Simulation summary

With r2SCAN, we obtain for MgTeO4 (space group P2/c) an energy above hull of 0.0 meV/atom, a cohesive energy of 4.33 eV/atom, a density of 5.43 g/cm³ and a formation energy with spin-orbit coupling of -1.763 eV/atom. With r2SCAN, we obtain for Mg2Pd3Al2 (space group R-3m) an interband ε2 (0.5 eV) of 54, an interband ε2 (0.75 eV) of 37, an interband ε2 (1 eV) of 34, an interband ε2 (1.25 eV) of 29, an interband ε2 (1.5 eV) of 26 and an interband ε2 (2 eV) of 11. Calculations on Ca$_3$AlN$_3$ (space group #14) with r2SCAN yield a rms displacement along one axis at 0 K (Ca) of 0.049 Å, a rms displacement along one axis at 0 K (Al) of 0.043 Å and a rms displacement along one axis at 0 K (N) of 0.059 Å. Calculations on LaNi$_2$Ga$_2$ (space group #139) with r2SCAN yield an interband ε2 (0.5 eV) of 85, an interband ε2 (0.75 eV) of 38, an interband ε2 (1 eV) of 19, an interband ε2 (1.25 eV) of 11, an interband ε2 (1.5 eV) of 12 and an interband ε2 (2 eV) of 10.